Simulation summary

With MACE-MPA-0 (machine-learned potential), we obtain for Ta2GaC MAX phase (space group P63/mmc) (+2.25% uniaxial strain along [1-100]) an average volume per atom of 14.6 Å^3/atom.